Simulation summary

| Compound | Space group | System | Method | Remark | Result |
|---|---|---|---|---|---|
| MoCoB | Pnma | - | HSE06+SOC | - | undoped carriers of each sign (300 K) 1.3e+21 per cm³; undoped carriers of each sign (600 K) 1.5e+21 per cm³; undoped carriers of each sign (900 K) 1.8e+21 per cm³ |
| PtSi2 | Fm-3m | - | RPA@r2SCAN | - | formation energy -0.35 eV per atom |
| Pb3Mg3(TeO6)(PO4)2 | P321, no. 150 | - | DFT (r2SCAN) | - | electron Frohlich coupling 4.30; electron polaron binding 147 meV; electron polaron mass 1.5 m_e; hole Frohlich coupling 8.72; mean longitudinal polar phonon 32 meV |
| monolayer WTe2 stacked on monolayer SnSe | - | - | HSE06 with r2SCAN's spin-orbit shift | - | calculated lower sheet's gap 1.51 eV; calculated upper sheet's gap 1.14 eV |
| BaAu2SnSe4 | I222, no. 23 | - | r2SCAN+D3(BJ) | - | calculated smallest direct gap 1.041 eV |
| Be3ZnSe4 | P-43m | at 10 GPa | DD-r2SCANH | - | calculated band gap 3.85 eV |
| a-W55Ir40Au5 | - | - | DFT (r2SCAN) | a learned potential made the glass; this method failed its lab check | total thermal conductivity at 300 K 5.09 W/(m K); electronic thermal conductivity at 300 K 4.48 W/(m K); vibrational thermal conductivity at 300 K 0.60 W/(m K) |
| W2IrRu | Cmmm, no. 65 | - | DFT (PBEsol) | - | bulk modulus 347 GPa |
| Fm-3m LiI(100) on I-42d AgInS2(110), fit 2 | - | - | r2SCAN+rVV10 with HSE06 band edges | - | valence offset (film less substrate) -0.432 eV; conduction offset (film less substrate) 3.08 eV |
| non-crystalline Bi2O3-SiO2-ZnO (molar ratio 39.9:43.4:16.8) | - | - | r2SCAN with HSE06's shift | a learned potential made the glass | calculated Tauc gap 3.696 eV; refractive index at 633 nm 2.121 |
| CdZnGe2P4 | I-4, no. 82 | - | hybrid DFT (HSE06) | - | net magnetic moment 0.00 μB per atom |
| Ruddlesden-Popper Sr2HfO4 | I4/mmm, no. 139 | oxygen self-interstitial | r2SCAN with HSE06 band edges | further charges may be stable; The perfect crystal gains by a distortion that a defect or a carrier set off in another calculation, so it is probably unstable at 0 K, and these numbers are for the undistorted form | zero phonon line (electron capture at charge 0) 2.89 eV; classical barrier to nonradiative capture (electron capture at charge 0) 0.02 eV |
| Er3Gd2Si3C | P63/mcm, no. 193 | - | PBE+U | 4f levels left out | calculated gap between filled and empty bands at the mesh's k-points, which can be wider than the band gap (0 if under 0.1 eV) 0.00 eV |
| La6CoIrIn2 | I4/mmm, no. 139 | Mössbauer hyperfine parameters of 193Ir | DFT (r2SCAN) | - | isomer shift against Ir metal (Ir) 3.71 mm/s |
| LuSi/6H-SiC (000-1) interface | - | - | DFT (r2SCAN) | - | interface energy 2.03 J/m² |
| non-crystalline In2O3-Ga2O3 (31 mol% Ga2O3, balance In2O3) | - | - | r2SCAN+rVV10 | a learned potential made the glass | density 6.378 g/cm³; Young's modulus 109.330 GPa; mean coordination of the cations 5.254; mean bond length 2.090 Å; formation energy -1.845 eV/atom |
| Gd2MoO6 | I-42m, no. 121 | at 8 GPa | hybrid DFT (HSE06) | - | largest spin moment on one atom 6.841 μB |
| AgPd2F11 | Ibam, no. 72 | - | r2SCAN+rVV10 | - | exfoliation energy 11.9 meV/Å²; exfoliation energy 35 meV/atom; layer ionisation energy 9.68 eV; layer electron affinity 9.26 eV |
| Y3Cu2Zn9 | Immm, no. 71 | - | DFT (r2SCAN) | - | interband ε2 (3 eV) 9.1; interband ε2 (5 eV) 7.7 |
| MgTiRhIn | P4mm, no. 99 | - | DFT (r2SCAN) | - | calculated band gap 0.00 eV |
| AgTeCl5F | I4mm | - | DFT (r2SCAN) | - | density of states within about 0.4 eV of the Fermi level 0.156 states/eV per atom |
| YPtCuGa2 | P4/nmm | - | DFT (r2SCAN) | - | permittivity at 633 nm (ε1) -9.2; permittivity at 633 nm (ε2) 13 |
| Yb2Pt2Pb | P4/mbm, no. 127 | - | DFT (r2SCAN) | - | electrons per atom (filled shells, Pb 6s) 1.4; band centre from the Fermi level (filled shells, Pb 6s) -8.93 eV; electrons per atom (filled shells, Pb 6p) 2.4; band centre from the Fermi level (filled shells, Pb 6p) -2.85 eV |
| La2Pd3Zn | Fmmm, no. 69 | - | DFT (r2SCAN) | - | interband ε2 (3 eV) 13; interband ε2 (5 eV) 5.7 |